{"compound": "ordered Mg₀.₇₅Zn₀.₂₅Te(102) surface", "space_group": "I-42m, #121", "method": "RPBE", "RPBE-calculated adsorption energy E_ads for H₂O [eV]": -0.75}